{"compound": "orthorhombic Ge2SiS6", "space_group": "Ibam, #72", "method": "G0W0 from r2SCAN (with r2SCAN's spin-orbit coupling added)", "computed direct bandgap E_g,dir (G0W0 with SOC) [eV]": 3.54, "computed E_g,dir − E_g (G0W0+SOC) [eV]": 0.26}